## Pd₁₋ₓPtₓ (x = 0.254) (Fm3̄m, no. 225), randomly mixed alloy
DFT-r2SCAN results
mean nearest neighbour distances (Pd–Pd): 2.77 Å
mean nearest neighbour distances (Pd–Pt): 2.77 Å
mean nearest neighbour distances (Pt–Pt): 2.76 Å

## BiTiTeO₆ (P3̄1c, no. 163)
DFT-HSE06 results
calculated least direct gap: 0.97 eV